Calculated properties

- ScHfGe4 in Amm2: r²SCAN net magnetization 0.00 μ_B/atom
- Ag2CuPO4 in C2/c: r2SCAN+rVV10 (remark: the magnetic order is undecided) net magnetization 0.12 μ_B/atom
- Na4Nb2SbAsO12 in C2: r²SCAN net magnetization 0.00 μ_B/atom
- spinel MgSc2Se4 in Fd-3m: r²SCAN net magnetization 0.00 μ_B/atom
- ZrOsSi in Pnma: r²SCAN net magnetization 0.00 μ_B/atom
- VNiGe in Pnma: r²SCAN net magnetization 0.00 μ_B/atom
- Co4Ni in Immm, -1.6% (100) biaxial strain: r²SCAN net magnetization 1.58 μ_B/atom
- VNi in Pmma: r²SCAN net magnetization 0.00 μ_B/atom
- Eu2O2Se in P-3m1: HSE net magnetization 2.40 μ_B/atom
- FeNiCu2 in I-4m2, in the unit cell of FePtCu2: TASK net magnetization 1.02 μ_B/atom
- BaMn2PSb in I4mm, spins alternating (001) planes: MVS net magnetization 0.00 μ_B/atom
- Sr4CoSbO8 in Cmmm: r2SCAN+U net magnetization 0.00 μ_B/atom